{"compound": "InVO₄", "space_group": "Cmcm, no. 63", "method": "PET-MAD-S 1.6 (machine-learned potential)", "unit cell volume (24 atoms) [Å³]": 326.3}
{"compound": "2H-BaMnO₃", "space_group": "P6₃/mmc, no. 194", "method": "PET-OMat-S+D3(BJ) (machine-learned potential)", "remark": "not the ground state", "unit cell volume [Å³]": 140.7, "number of formula units Z": 2}
{"compound": "Sc2Ru4GaIn", "space_group": "P4/mmm", "method": "PET-MAD-S 1.6 (machine-learned potential)", "unit cell volume [Å³]": 124.6, "number of formula units Z": 1}
{"compound": "Ti₅Pt₃Ni₂Ge₅", "space_group": "C2, no. 5", "method": "PET-OMat-S+D3(BJ) (machine-learned potential)", "unit cell volume [Å³]": 488.5, "number of formula units Z": 2, "volume per atom [Å³]": 16.28}
{"compound": "CaTlInPbBr6", "space_group": "R3", "method": "TPSS", "unit cell volume (hexagonal axes) [Å³]": 1138, "number of atoms in the cell": 30}
{"compound": "SrCaAu₂", "space_group": "Amm2, no. 38", "method": "r²SCAN", "unit cell volume [Å³]": 218.9, "number of atoms in the cell": 8}
{"compound": "KAu", "space_group": "Fm-3m", "method": "LDA", "unit cell volume [Å³]": 259.9, "number of atoms in the cell": 8}
{"compound": "Hf₄Au₄In₃Ga", "space_group": "P4̄3m, no. 215", "method": "PBEsol", "unit cell volume [Å³]": 255.2, "number of formula units Z": 1}
{"compound": "MgBePH", "space_group": "P3m1, no. 156", "method": "HSE06", "unit cell volume (Z = 1) [Å³]": 47.86}
{"compound": "β-Mg₂V₂O₇", "method": "PBEsol", "unit cell volume (Z = 2) [Å³]": 265.9, "volume per atom [Å³]": 12.08}
{"compound": "Zr₂TiPd₃GeSi₂", "space_group": "Imm2, no. 44", "method": "r²SCAN", "unit cell volume (Z = 2) [Å³]": 327.9}
{"compound": "Fe₂MnGeN", "space_group": "I4/mcm, no. 140", "method": "MACE-MPA-0 (machine-learned potential)", "remark": "not the ground state", "unit cell volume (20 atoms) [Å³]": 214.3}
{"compound": "CdF2", "space_group": "Pnma", "method": "SevenNet-l3i5+D3(BJ) (machine-learned potential)", "unit cell volume [Å³]": 149.5, "number of atoms in the cell": 12}
{"compound": "alpha-Ti", "space_group": "P6₃/mmc, no. 194", "method": "GFN1-xTB (tight binding)", "unit cell volume [Å³]": 36.59, "number of atoms in the cell": 2}
{"compound": "NiAs-type PdTe", "method": "PBE", "unit cell volume (Z = 2) [Å³]": 90.52}
{"compound": "MgSc₄Al₆O₁₆", "space_group": "C2/m, no. 12", "method": "r²SCAN", "unit cell volume (54 atoms) [Å³]": 603.7, "volume per atom [Å³]": 11.18}
{"compound": "Ba₂NiSbO₆", "space_group": "Fm3̄m, no. 225", "method": "r²SCAN+U", "unit cell volume (Z = 4) [Å³]": 531.6, "volume per atom [Å³]": 13.29}
{"compound": "B₂AsP", "space_group": "Cm, no. 8", "method": "GFN1-xTB (tight binding)", "unit cell volume [Å³]": 200.5, "number of atoms in the cell": 16, "volume per atom [Å³]": 12.53}
{"compound": "AuSi₂N₃", "space_group": "Cmc2₁, no. 36", "method": "r²SCAN", "unit cell volume (Z = 4) [Å³]": 266.7}
{"compound": "Fe₃Ir", "space_group": "P4/mmm, no. 123", "method": "r²SCAN", "unit cell volume [Å³]": 50.68, "number of atoms in the cell": 4}
{"compound": "MgCdTe₂", "space_group": "Cm, no. 8", "method": "HSE06", "unit cell volume [Å³]": 552.5, "number of atoms in the cell": 16, "volume per atom [Å³]": 34.53}
{"compound": "CsTlSnBr₆", "space_group": "F4̄3m, no. 216", "method": "HSEsol", "unit cell volume [Å³]": 1193, "number of atoms in the cell": 36, "volume per atom [Å³]": 33.13}
{"compound": "Cs₂PbGeI₆", "space_group": "Fm3̄m, no. 225", "method": "r²SCAN+rVV10", "unit cell volume [Å³]": 1792, "number of formula units Z": 4}
{"compound": "Rb₃SrIO₆", "space_group": "C2/m, no. 12", "method": "r²SCAN", "unit cell volume [Å³]": 843.5, "number of formula units Z": 4}